Mg2GeO4 in P4122; HSE06; volume of the unit cell 287.6 Å³; number of formula units Z 4